Simulation summary

magnesium nickel oxide Mg3NiO4 [Cmmm], T/K = 300 by r²SCAN+U => median MFP of heat-carrying phonons 110 nm, median heat-carrier speed 5.2 km s⁻¹, median τph (heat carriers) 21 ps
lithium thallium magnesium bromide LiTlMgBr4 [P21/m] by r²SCAN+rVV10 => formation energy relative to the convex hull 85 meV per atom, cohesive energy Ec 3.10 eV/atom, crystallographic density Dx 4.49 g/cc, formation energy per atom including spin-orbit coupling -1.399 eV/atom